Computed values

| Compound | Space group | Functional | Result |
|---|---|---|---|
| vanadium silver zinc oxide V3Ag4ZnO8 | C2/m | PBE+U | conventional cell volume 413.1 Å³; number of formula units Z 2 |
| Sr2GaGeN | P21/m | HSE06 | unit cell volume (Z = 2) 234.4 Å³; volume per atom 23.44 Å³ |
| yttrium scandium sulfide YScS2 | Cm | r2SCAN | unit-cell volume 157.1 Å³; number of formula units Z 2 |
| Ta-W compound TaW | Cmme | PBEsol | unit-cell volume (8 atoms) 132.3 Å³ |
| yttrium scandium indium nitride Y2Sc2InN5 | I4/mmm | PET-OMAD-S (machine-learned potential) | unit-cell volume 255.6 Å³; number of atoms in the cell 20; volume per atom 12.78 Å³ |
| Ti2PBr | P-6m2 | PBE | volume of the unit cell (Z = 1) 68.46 Å³ |
| UO2 (uranium dioxide) | Fm-3m | r2SCAN | conventional cell volume 163.6 Å³; number of formula units Z 4; volume per atom 13.63 Å³ |
| Li-Ta-Co-Ga compound LiTaCoGa | F-43m | PBEsol | unit cell volume (Z = 4) 200.2 Å³; volume per atom 12.51 Å³ |
| W-Pt-Al compound W6PtAl | Pm-3 | AM05 | unit cell volume (Z = 1) 120.9 Å³ |
| hafnium tungsten vanadium oxide HfWV2O8 | Pmmm | PBEsol | volume of the unit cell 130.3 Å³; number of atoms in the cell 12 |
| cesium mercury cadmium fluoride Cs2Hg3CdF12 | R-3m | r2SCAN | unit cell volume (hexagonal axes) 1124 Å³; number of atoms in the cell 54 |
| MgCoNi | Amm2 | r2SCAN | unit-cell volume 312.5 Å³; number of formula units Z 8 |
| clausthalite (lead selenide) | - | r2SCAN | unit cell volume 235.8 Å³; number of atoms in the cell 8 |
| V-Rh-Ga compound V6RhGa | Pm-3 | r2SCAN | cell volume V (Z = 1) 106.9 Å³ |
| HfZrCN | Cm | LDA | volume of the conventional unit cell 283.5 Å³; number of formula units Z 6 |
| Nb-Ir-Cu-Al compound NbIrCuAl | P-43m | PBEsol | cell volume (Z = 4) 235.0 Å³ |